Calculated properties

Q: What does r²SCAN+rVV10 shifted to the HSE06 gap give for CuMgInTe3 in Cm, monoclinic?
A: The b-axis refractive index at 589 nm is 2.94, the refractive index at 589 nm in a direction 5° from the a axis is 3.35 and the refractive index at 589 nm nearly normal to the ab plane is 3.42.

Task: estimate the HSE12s result for AuSnSb in P3m1, trigonal (remark: without LO-TO splitting).
Answer: highest phonon wavenumber at q = 0 (without LO–TO splitting) 131 cm^-1

Q: What does DFT-HSE06 give for Ba2Zn4Mn2As2Te5 in I-4m2, tetragonal?
A: The total magnetic moment per atom is 0.0 μB per atom.

Task: estimate the DFT-r2SCAN result for IrAlO4 in I41md, tetragonal (under 2.5 GPa pressure).
Answer: power reflection coefficient at 589 nm 27.96 %, n at 589 nm 2.263, Im(ñ) at 589 nm 1.385, n at 193 nm 2.389 and Im(ñ) at 193 nm 0.933